First-principles data

| compound | symmetry | system | expt. | functional | result |
|---|---|---|---|---|---|
| Ba2AlBiO6 | Fm-3m, no. 225 | - | - | HSE | min. optical phonon freq. at Γ (imag. as negative) 126.0 cm-1 |
| GeSi8C | R3m, no. 160 | - | - | r²SCAN | min. optical phonon freq. at Γ (imag. as negative) 75.45 cm-1 |
| Mg4IrCu3 | P4/mmm, no. 123 | - | - | SevenNet-0 (machine-learned potential) | min. optical phonon freq. at Γ (imag. as negative) 42.19 cm-1 |
| K2Li2SeTe | P4mm, no. 99 | uniaxial strain ε = +1.2% along [110] | - | r2SCAN+D3(BJ) | min. optical phonon freq. at Γ (imag. as negative) 81.48 cm-1; average electronic part of the relative permittivity 3.948; long-wavelength refractive index n∞ averaged over polarisation directions 1.987 |
| RbKCdO2 | I4mm | - | - | PBEsol+D3(BJ) | min. optical phonon freq. at Γ (imag. as negative) 55.37 cm-1 |
| Ti4PdAg3 | P4/mmm, no. 123 | - | - | MACE-MPA-0 (machine-learned potential) | min. optical phonon freq. at Γ (imag. as negative) 56.21 cm-1 |
| Mo2SSe2Te | R3m, no. 160 | +1.2% equibiaxial strain in (0001) | - | r2SCAN+D3(BJ) | min. optical phonon freq. at Γ (imag. as negative) 27.73 cm-1 |
| Si2Ge3C | Imm2, no. 44 | +1% biaxial (001) strain at constant perpendicular cell length | - | r²SCAN | min. optical phonon freq. at Γ (imag. as negative) 109.0 cm-1 |
| TaNiAl | Imma, no. 74 | - | - | GGA-PBEsol | min. optical phonon freq. at Γ (imag. as negative) 77.54 cm-1 |
| LiZr3 | Cmcm | - | - | r²SCAN | min. optical phonon freq. at Γ (imag. as negative) 28.89 cm-1 |
| KRbIn2As2O | Cm | +2.25% shear strain between [010] and [100] | - | PET-MAD-S 1.6 (machine-learned potential) | min. optical phonon freq. at Γ (imag. as negative) 68.10 cm-1 |
| Sb2Se3 (antimony selenide) | P-3m1, no. 164 | - | - | r2SCAN+D3(BJ) | min. optical phonon freq. at Γ (imag. as negative) 51.41 cm-1 |
| TaPt2Ni | I-4m2, no. 119 | - | - | GGA-PBEsol | min. optical phonon freq. at Γ (imag. as negative) 120.5 cm-1; basal-plane resistivity due to electron-phonon scattering at 300 K 12.90 uOhm cm; phonon contribution to the c-axis resistivity at 300 K 10.58 uOhm cm; electron-phonon coupling constant λ 0.185; electron mean free path at 300 K 13.48 nm |
| thortveitite (scandium disilicate) | - | +1.2% equibiaxial strain in (001) | unstrained Sc2Si2O7 (C2/m): refractive index = 1.803 (at 589 nm, greatest principal value) | r²SCAN | min. optical phonon freq. at Γ (imag. as negative) 138.6 cm-1; average electronic part of the relative permittivity 3.339; long-wavelength refractive index n∞ averaged over polarisation directions 1.827 |
| HfZr3V4N4 | I4mm | - | - | r²SCAN | min. optical phonon freq. at Γ (imag. as negative) 151.9 cm-1 |
| Co7Al | Fm-3m, no. 225 | - | - | PET-OMat-S (machine-learned potential) | min. optical phonon freq. at Γ (imag. as negative) 91.26 cm-1 |
| PbSi6C | P3m1 | - | - | HSE | min. optical phonon freq. at Γ (imag. as negative) 36.44 cm-1 |
| Lu2CrAuC | P4/mmm, no. 123 | under 4 GPa | - | r²SCAN | min. optical phonon freq. at Γ (imag. as negative) 58.10 cm-1 |
| MoWGe2Si2 | C2/m | - | - | PET-MAD-S 1.6 (machine-learned potential) | min. optical phonon freq. at Γ (imag. as negative) 146.3 cm-1 |
| Mg2ZnS3 | Cc, no. 9 | lattice parameters set to Mg2ZnSe3 values | - | PET-OMat-S (machine-learned potential) | min. optical phonon freq. at Γ (imag. as negative) 81.50 cm-1 |
| AgSeO4 | P-1, no. 2 | lattice parameters set to AgSO4 values | - | MACE-MPA-0 (machine-learned potential) | min. optical phonon freq. at Γ (imag. as negative) 57.92 cm-1 |
| HgZn3STe3 | P3m1, no. 156 | +2.4% biaxial (10-10) strain at constant perpendicular cell length | - | r²SCAN | min. optical phonon freq. at Γ (imag. as negative) 24.82 cm-1 |
| Ga2Al2As3Sb | C2, no. 5 | - | - | GFN1-xTB (tight binding) | min. optical phonon freq. at Γ (imag. as negative) 41.77 cm-1 |
| LuIn3GaN5 | R3m | - | - | r²SCAN | min. optical phonon freq. at Γ (imag. as negative) 46.06 cm-1 |